Simulation summary

## BaSrRhCu (R3m)
r2SCAN+rVV10 results
remark: metallic, and in good metals electrons carry most of the heat
bulk over shear modulus: 2.67
longitudinal sound speed: 2.78 km/s
transverse sound speed: 1.39 km/s
mean sound speed: 1.56 km/s
Debye temperature: 146 K
minimum lattice thermal conductivity: 0.30 W/(m K)

## triclinic Cs$_{3}$PSe$_{7}$Sn (P-1, #2)
r2SCAN+rVV10 results
bulk over shear modulus: 1.95
longitudinal sound speed: 2.34 km/s
transverse sound speed: 1.29 km/s
mean sound speed: 1.44 km/s
Debye temperature: 131 K
minimum lattice thermal conductivity: 0.26 W/(m K)

## tetragonal CrCuGa$_{2}$Ir$_{4}$ (P4/mmm, #123)
r²SCAN results
remark: metallic, and in good metals electrons carry most of the heat
bulk over shear modulus: 2.44
longitudinal sound speed: 5.00 km/s
transverse sound speed: 2.57 km/s
mean sound speed: 2.88 km/s
Debye temperature: 361 K
minimum lattice thermal conductivity: 1.0 W/(m K)

## triclinic O$_{13}$P$_{3}$W$_{2}$ (P-1, #2)
r2SCAN+U results
bulk over shear modulus: 1.64
longitudinal sound speed: 4.45 km/s
transverse sound speed: 2.58 km/s
mean sound speed: 2.86 km/s
Debye temperature: 349 K
minimum lattice thermal conductivity: 0.90 W/(m K)

## monoclinic AgF$_{5}$Ir (C2/c, #15)
r²SCAN results
bulk over shear modulus: 2.33
longitudinal sound speed: 2.87 km/s
transverse sound speed: 1.50 km/s
mean sound speed: 1.68 km/s
Debye temperature: 199 K
minimum lattice thermal conductivity: 0.52 W/(m K)

## orthorhombic CoGa$_{3}$Hf$_{4}$ (Pmm2, #25)
r²SCAN results
remark: metallic, and in good metals electrons carry most of the heat
bulk over shear modulus: 2.06
longitudinal sound speed: 4.38 km/s
transverse sound speed: 2.38 km/s
mean sound speed: 2.65 km/s
Debye temperature: 302 K
minimum lattice thermal conductivity: 0.74 W/(m K)

## orthorhombic LaSb$_{4}$Y$_{3}$ (Cmmm, #65)
r2SCAN+rVV10 results
remark: metallic, and in good metals electrons carry most of the heat
bulk over shear modulus: 1.64
longitudinal sound speed: 4.37 km/s
transverse sound speed: 2.53 km/s
mean sound speed: 2.81 km/s
Debye temperature: 267 K
minimum lattice thermal conductivity: 0.53 W/(m K)

## URuB4 (Cmmm)
r²SCAN results
remark: metallic, and in good metals electrons carry most of the heat
bulk over shear modulus: 1.26
longitudinal sound speed: 6.87 km/s
transverse sound speed: 4.27 km/s
mean sound speed: 4.71 km/s
Debye temperature: 646 K
minimum lattice thermal conductivity: 1.8 W/(m K)

## rhombohedral Al$_{8}$HfY$_{3}$ (R3m, #160)
r²SCAN results
remark: metallic, and in good metals electrons carry most of the heat
bulk over shear modulus: 1.22
longitudinal sound speed: 6.47 km/s
transverse sound speed: 4.05 km/s
mean sound speed: 4.46 km/s
Debye temperature: 494 K
minimum lattice thermal conductivity: 1.1 W/(m K)

## tetragonal Ba$_{2}$Cu$_{3}$F$_{2}$O$_{4}$ (I4/mmm, #139)
r²SCAN results
bulk over shear modulus: 2.49
longitudinal sound speed: 4.27 km/s
transverse sound speed: 2.18 km/s
mean sound speed: 2.45 km/s
Debye temperature: 298 K
minimum lattice thermal conductivity: 0.80 W/(m K)

## tetragonal BaSe$_{3}$ (P-42$_{1}$m, #113)
r2SCAN+rVV10 results
bulk over shear modulus: 1.57
longitudinal sound speed: 3.50 km/s
transverse sound speed: 2.05 km/s
mean sound speed: 2.28 km/s
Debye temperature: 223 K
minimum lattice thermal conductivity: 0.46 W/(m K)

## rhombohedral HITeZr (R3m, #160)
r2SCAN+rVV10 results
bulk over shear modulus: 1.58
longitudinal sound speed: 3.30 km/s
transverse sound speed: 1.93 km/s
mean sound speed: 2.14 km/s
Debye temperature: 224 K
minimum lattice thermal conductivity: 0.49 W/(m K)